At the r2SCAN, harmonic level, CuAl2-type iron distannide (FeSn2) shows a ratio of the lowest phonon gap's upper edge to its lower (1 if there is no gap) by r2SCAN of 1, a zero-point energy by r2SCAN of 24.7 meV per atom and a vibrational entropy at 298 K by r2SCAN of 114.3 J/(mol K).

At the PBEsol+DMFT level, Pd5Ag (space group P4/mmm) shows an electronic heat capacity coefficient γ of 28.020 mJ/(mol K²).